DFT results

r2SCAN meta-GGA predicts that Al₂O₃ [No. 12] has a volume of the unit cell (50 atoms) of 538.0 Å³ and a volume per atom of 10.76 Å³.

r²SCAN+rVV10 gives Ga3HfCl7 [Cm] a volume of the unit cell of 587.6 Å³ and a number of formula units Z of 2.

DFT-LDA predicts that In₂TeSe [No. 160] has a volume of the unit cell (hexagonal axes) of 373.0 Å³ and a number of formula units Z of 3.

SevenNet-0 (machine-learned potential) gives Co3N [P6322] a volume of the unit cell (8 atoms) of 78.01 Å³ and a volume per atom of 9.752 Å³.